| crystal | space group | method | result |
|---|---|---|---|
| NiY$_2$Si | Amm2 | MACE-MPA-0 (machine-learned potential) | unit-cell volume (Z = 2) 171.4 Å³ |
| Mg$_2$Ba$_3$ | P4/mbm | DFT-PBEsol | unit-cell volume 450.6 Å³; number of atoms in the cell 10; volume per atom 45.06 Å³ |
| ZnAuPd | I4mm | DFT-PBEsol | unit-cell volume (6 atoms) 89.16 Å³; volume per atom 14.86 Å³ |
| CsCl-type MnNi | - | DFT (r2SCAN) | unit-cell volume 24.91 Å³; number of atoms in the cell 2 |
| Sc$_4$AsTe$_2$S | P2/m | DFT (r2SCAN) | unit-cell volume 177.0 Å³; number of formula units Z 1 |
| Ti$_2$HfC | Cmmm | PET-MAD-S 1.6 (machine-learned potential) | unit-cell volume (Z = 2) 122.4 Å³; volume per atom 15.29 Å³ |
| Rb$_2$SCl$_6$ | Fm$\bar{3}$m | r2SCAN+SOC | unit-cell volume 985.6 Å³; number of atoms in the cell 36; volume per atom 27.38 Å³ |
| Ga2GeS5 | C2 | DFT (r2SCAN) | unit-cell volume 361.4 Å³; number of atoms in the cell 16; volume per atom 22.59 Å³ |